DFT results

LuNi2Si2 (I4/mmm)
functional: DFT-r2SCAN
density of states at the Fermi level: 0.60 per eV per atom

Pt₁₂CrHf₃ (P4/mmm)
functional: DFT-r2SCAN
density of states at the Fermi level: 0.54 per eV per atom

AgZn2Al2 (R-3m)
functional: DFT-r2SCAN
density of states at the Fermi level: 0.22 per eV per atom

MgNiIrZn (F-43m)
functional: DFT-r2SCAN
density of states at the Fermi level: 0.38 per eV per atom

Al₃InV₁₂ (Pmmm)
functional: DFT-r2SCAN
density of states at the Fermi level: 0.86 per eV per atom

Ir₃Co₃Mo₂ (Pm)
functional: DFT-r2SCAN
density of states at the Fermi level: 0.54 per eV per atom

InAu₁₁Ca (C2/m)
functional: DFT-r2SCAN
density of states at the Fermi level: 0.28 per eV per atom

Zr₂BaS₄ (Cmcm)
functional: DFT-r2SCAN
density of states at the Fermi level: 0.31 per eV per atom

Mn₂VNb₃ (P4/mmm)
functional: DFT-r2SCAN
density of states at the Fermi level: 0.56 per eV per atom

AuAg₈Ca₃ (R3m)
functional: DFT-r2SCAN
density of states at the Fermi level: 0.39 per eV per atom

SrMg3Al2 (C2/m)
functional: DFT-r2SCAN
density of states at the Fermi level: 0.38 per eV per atom

Ag₂Zr₃ (I4/mmm)
functional: DFT-r2SCAN
density of states at the Fermi level: 0.68 per eV per atom